{"compound": "HgInSbSe", "space_group": "No. 160", "method": "PET-OMAD-S (machine-learned potential)", "unit cell volume (hexagonal axes, 12 atoms) [Å³]": 382.2, "volume per atom [Å³]": 31.85}